Calculated properties

With LDA, we obtain for Lu$_2$Hf$_2$O$_5$Se$_2$ (I4/mmm) a unit cell volume of 353.0 Å³ and a number of atoms in the cell of 22. With PBEsol, we obtain for Ba$_2$AgAuO$_4$ (C2/m) a unit-cell volume (16 atoms) of 278.0 Å³.